{"formula": "Cu2 O2 Sr1", "sg": "I41/amd", "xc": "rigid-ion Morse (force field)", "remark": "doubtful: it relaxed to a cell whose proportions differ from the given one's by over 8%", "cell volume V [Å³]": 273.3, "number of formula units Z": 4, "volume per atom [Å³]": 13.67}
{"formula": "BeHgGe2P4", "sg": "Ama2", "xc": "PET-MAD-S 1.6 (machine-learned potential)", "cell volume V (Z = 4) [Å³]": 636.7, "volume per atom [Å³]": 19.90}
{"formula": "Cd2 Hg1 Mg1 Te4", "sg": "R3m", "xc": "r2SCAN", "unit cell volume (hexagonal axes) [Å³]": 838.6, "number of formula units Z": 3, "volume per atom [Å³]": 34.94}
{"formula": "Cd2 S1 Se1", "sg": "R-3m", "xc": "PBEsol", "volume of the unit cell (hexagonal axes) [Å³]": 250.1, "number of formula units Z": 3, "volume per atom [Å³]": 20.84}
{"formula": "Cs1 F6 In1 Ni1", "sg": "F-43m", "xc": "r²SCAN+U", "conventional cell volume (Z = 4) [Å³]": 575.3, "volume per atom [Å³]": 15.98}
{"formula": "O3 Pb1 Ru1", "sg": "P21/m", "xc": "HSE06", "cell volume V [Å³]": 134.5, "number of atoms in the cell": 10, "volume per atom [Å³]": 13.45}
{"formula": "Ag2 Hf1 Ti1", "sg": "P4mm", "xc": "OFR2", "unit cell volume [Å³]": 70.69, "number of formula units Z": 1}
{"formula": "TaZnGe2", "sg": "P4/nmm", "xc": "PBEsol", "volume of the unit cell (Z = 2) [Å³]": 125.9}
{"formula": "Mo1 Si6 W2", "sg": "C222", "xc": "SevenNet-0 (machine-learned potential)", "cell volume [Å³]": 245.2, "number of atoms in the cell": 18}
{"formula": "L21 TmPd2Sn", "xc": "r2SCAN", "cell volume V (16 atoms) [Å³]": 298.2}
{"formula": "Cl3 O1 Ta1", "sg": "P63/m", "xc": "r²SCAN+rVV10", "unit-cell volume (Z = 2) [Å³]": 266.9}
{"formula": "V2AuCu", "sg": "P4/mmm", "xc": "SG4", "unit cell volume [Å³]": 54.25, "number of atoms in the cell": 4}
{"formula": "rock-salt rubidium fluoride", "sg": "Fm-3m", "xc": "SevenNet-0 (machine-learned potential)", "cell volume V [Å³]": 187.8, "number of formula units Z": 4}
{"formula": "Na2ZrTeO6", "sg": "R-3", "xc": "r2SCAN", "cell volume (hexagonal axes) [Å³]": 360.3, "number of atoms in the cell": 30, "volume per atom [Å³]": 12.01}
{"formula": "H5 Pd1 Rb3", "sg": "P4/mbm", "xc": "PBE", "cell volume V [Å³]": 374.2, "number of formula units Z": 2}
{"formula": "WMoTe4", "sg": "P-6m2", "xc": "LDA", "unit cell volume (6 atoms) [Å³]": 144.9}
{"formula": "InB4N3P2", "sg": "Imm2", "xc": "vdW-DF-cx", "cell volume V [Å³]": 202.9, "number of atoms in the cell": 20}
{"formula": "Ba1 Bi2 Hf1 O6", "sg": "R32", "xc": "MACE-MPA-0 (machine-learned potential)", "conventional cell volume (hexagonal axes, Z = 3) [Å³]": 515.3}
{"formula": "rutile tantalum dioxide", "sg": "P42/mnm", "xc": "r2SCAN", "unit cell volume [Å³]": 70.57, "number of atoms in the cell": 6}
{"formula": "Al2 Ga5 O12 Sc1", "sg": "R3", "xc": "PBEsol", "unit cell volume (hexagonal axes, 60 atoms) [Å³]": 580.5, "volume per atom [Å³]": 9.675}
{"formula": "Ag2 Ca1 Mg2", "sg": "I4/mmm", "xc": "r2SCAN", "unit-cell volume [Å³]": 232.6, "number of atoms in the cell": 10}
{"formula": "Hf1 Se8 Ta1 Ti1 Zr1", "sg": "Cm", "xc": "r²SCAN+D3(BJ)", "unit cell volume (24 atoms) [Å³]": 565.8}
{"formula": "In1 Nb1 Te2", "sg": "P-6m2", "xc": "r²SCAN+rVV10", "unit cell volume (Z = 1) [Å³]": 114.0}
{"formula": "Be2 Ge1 P4 Si1", "sg": "I-4", "xc": "GAM", "cell volume V [Å³]": 274.2, "number of formula units Z": 2, "volume per atom [Å³]": 17.14}
{"formula": "Se4 Ti1 Zr1", "sg": "P-4m2", "xc": "MACE-MPA-0 (machine-learned potential)", "volume of the unit cell [Å³]": 136.3, "number of formula units Z": 1}
{"formula": "Sr2Ag6In", "sg": "P-3m1", "xc": "PBEsol", "cell volume (9 atoms) [Å³]": 201.0}
{"formula": "As1 O8 Sc2 V1", "sg": "Amm2", "xc": "r2SCAN", "volume of the unit cell [Å³]": 311.4, "number of formula units Z": 2}
{"formula": "Hg7 Rb2", "sg": "P-3m1", "xc": "PBEsol", "cell volume (9 atoms) [Å³]": 262.0}
{"formula": "Co1 Ga8 Ni3 Sr4", "sg": "Cm", "xc": "r2SCAN", "unit cell volume (32 atoms) [Å³]": 641.0}
{"formula": "N3 Na1 Zn4", "sg": "R-3m", "xc": "r²SCANh", "unit cell volume (hexagonal axes, Z = 3) [Å³]": 288.2, "volume per atom [Å³]": 12.01}
{"formula": "Al4 Sb1 Sn1", "sg": "P4/mmm", "xc": "HISS+SOC", "volume of the conventional unit cell [Å³]": 137.2, "number of formula units Z": 1, "volume per atom [Å³]": 22.87}
{"formula": "NF3·HF", "sg": "Cm", "xc": "r²SCAN+rVV10", "unit cell volume (12 atoms) [Å³]": 142.9}